Calculated properties

Li2PaWO6 in P-1 by r2SCAN → heat capacity at 50 K and constant volume 30 J/(mol K), heat capacity at 100 K and constant volume 79 J/(mol K), heat capacity at 200 K and constant volume 158 J/(mol K), heat capacity at 298 K and constant volume 198 J/(mol K), heat capacity at 600 K and constant volume 234 J/(mol K), heat capacity at 1000 K and constant volume 244 J/(mol K)
PdGa in P213 by r2SCAN → heat capacity at 50 K and constant volume 17.0 J/(mol K), heat capacity at 100 K and constant volume 35.2 J/(mol K), heat capacity at 200 K and constant volume 45.4 J/(mol K), heat capacity at 298 K and constant volume 47.8 J/(mol K), heat capacity at 600 K and constant volume 49.4 J/(mol K), heat capacity at 1000 K and constant volume 49.6 J/(mol K)